crystal	space group	method	remark	result
LaRuSi	P4/nmm	r2SCAN meta-GGA	-	cell volume V (6 atoms) 129.9 Å³; volume per atom 21.64 Å³
Cs2HfF4Br2	C2/m	HSE06 hybrid DFT	doubtful: it relaxed to a cell whose proportions differ from the given one's by over 8%	unit-cell volume (18 atoms) 541.0 Å³
ilmenite CdSnO3	-	HSEsol+SOC	-	unit cell volume (hexagonal axes) 378.9 Å³; number of formula units Z 6
intermetallic LaRu	Pm-3m	OFR2	-	unit cell volume 43.49 Å³; number of formula units Z 1; volume per atom 21.74 Å³
lead oxide PbO	I41/a	HSE06 hybrid DFT	-	unit cell volume (Z = 16) 810.6 Å³
MgAg2GeS4	I-4	PET-MAD-S 1.6 (machine-learned potential)	-	volume of the unit cell (Z = 2) 358.3 Å³; volume per atom 22.40 Å³
face-centered cubic Ag	-	DFT (PBE)	-	cell volume V 71.32 Å³; number of atoms in the cell 4
tin telluride SnTe	P63/mmc	r2SCAN+rVV10	-	volume of the unit cell 383.9 Å³; number of atoms in the cell 12
rubidium lithium thorium oxide Rb2Li2ThO4	C2/m	rMS-RPBEl	-	unit cell volume 306.8 Å³; number of atoms in the cell 18; volume per atom 17.05 Å³
intermetallic TiV2Cr	Immm	MACE-MPA-0 (machine-learned potential)	-	cell volume 109.6 Å³; number of formula units Z 2
zinc nickel phosphide ZnNiP	I4/mmm	PET-OMat-S (machine-learned potential)	-	unit-cell volume 159.9 Å³; number of atoms in the cell 12; volume per atom 13.33 Å³
CaLaCuS3	Cmcm	MACE-MPA-0 (machine-learned potential)	-	conventional cell volume 543.9 Å³; number of formula units Z 4; volume per atom 22.66 Å³